DFT results

formula; symmetry; method; cell volume V [Å³]; number of atoms in the cell; volume per atom [Å³]
Os2Ni9As; P4/mmm; PET-OMat-S (machine-learned potential); 140.4; 12; 11.70